First-principles data

According to HSE06+D3, TaNbO4Br2 in Amm2 has a V/N of 16.6 Å³ per atom.

At the HSE level, Rb3TaO4 in Pnma shows a computed direct band gap of 5.28 eV.

At the HSE06, with the vacuum from r²SCAN+rVV10 level, the YBiO2S (11-20) surface in P3m1 (against: water) shows a surface ionization potential from the HSE06 hybrid functional of 4.90 eV and a surface electron affinity (EA) from the HSE06 hybrid functional of 1.57 eV.

According to HSE, Li8GeO6 in R-3 has an E_form of -1.92 eV atom⁻¹.

At the r²SCAN+U level, K2Fe3O2F7 in C2 shows a maximum on-site magnetic moment of 3.82 Bohr magnetons, a magnetization of 0.00 T and an E(lowest non-FM order) − E(FM) of -240 meV per magnetic atom.

According to r²SCAN, Ni3Al7 in Im-3m has an E_form of -0.45 eV atom⁻¹.

According to GGA-PBEsol, CaRh2P2 in I4/mmm has a V/N of 15.3 Å³ per atom.

At the r²SCAN level, NaAg2PS4 in I-42m shows a computed direct band gap of 2.50 eV.